Calculated properties

Formula & Space group & System & Functional & Result \\
\hline
NiSn & P63/mmc & - & PBEsol+DMFT & maximum PM-phase persistent d-shell moment 0.054 μ_B; largest instantaneous d-electron local moment 0.969 μ_B; quasiparticle mass enhancement 1/Z 1.208 \\
RuTa2Ti & F-43m, #216 & under an applied pressure of 9 GPa & PBEsol+DMFT & maximum PM-phase persistent d-shell moment 0.093 μ_B; largest instantaneous d-electron local moment 1.588 μ_B; quasiparticle mass enhancement 1/Z 1.061 \\
Mn4GeS8 & R-3m, #166 & - & PBEsol+DMFT & maximum PM-phase persistent d-shell moment 4.106 μ_B; largest instantaneous d-electron local moment 4.198 μ_B \\
Ti2Ca2As2OCl2 & I4/mmm, #139 & biaxially strained by -1.5% in the (001) plane & PBEsol+DMFT & maximum PM-phase persistent d-shell moment 0.291 μ_B; largest instantaneous d-electron local moment 1.490 μ_B; quasiparticle mass enhancement 1/Z 1.394 \\
Zn2PdNiAs2 & P-4m2, #115 & +1.5% [100] uniaxial strain, lateral dimensions fixed & PBEsol+DMFT & maximum PM-phase persistent d-shell moment 0.022 μ_B; largest instantaneous d-electron local moment 0.947 μ_B; quasiparticle mass enhancement 1/Z 1.096 \\
FeMnSi4 & P4/mmm, #123 & - & PBEsol+DMFT & maximum PM-phase persistent d-shell moment 0.438 μ_B; largest instantaneous d-electron local moment 1.800 μ_B; quasiparticle mass enhancement 1/Z 1.488 \\
half-Heusler CoTiAs & - & - & PBEsol+DMFT & maximum PM-phase persistent d-shell moment 0.060 μ_B; largest instantaneous d-electron local moment 1.587 μ_B \\
AlTiB4 & P6/mmm, #191 & biaxially strained by +3% in the (11-20) plane & PBEsol+DMFT & maximum PM-phase persistent d-shell moment 0.082 μ_B; largest instantaneous d-electron local moment 1.555 μ_B; quasiparticle mass enhancement 1/Z 1.072 \\
Ti2InN & R3m & on the lattice of Hf2InN & PBEsol+DMFT & maximum PM-phase persistent d-shell moment 0.151 μ_B; largest instantaneous d-electron local moment 1.572 μ_B; quasiparticle mass enhancement 1/Z 1.248 \\
NbO2 & Fm-3m & - & PBEsol+DMFT & maximum PM-phase persistent d-shell moment 0.898 μ_B; largest instantaneous d-electron local moment 1.482 μ_B \\
BiNiPt6 & P4/mmm, #123 & - & PBEsol+DMFT & maximum PM-phase persistent d-shell moment 0.777 μ_B; largest instantaneous d-electron local moment 1.037 μ_B \\
FePt5 & Cmmm & - & PBEsol+DMFT & maximum PM-phase persistent d-shell moment 2.903 μ_B; largest instantaneous d-electron local moment 3.046 μ_B \\